Calculated properties

[r²SCAN+rVV10] O₇Sc₂Ti₂ [Fd3̄m]: conventional cell volume (88 atoms) = 932.8 Å³, volume per atom = 10.60 Å³
[LDA] zinc-blende BeSe [F4̄3m]: conventional cell volume (Z = 4) = 132.1 Å³, volume per atom = 16.51 Å³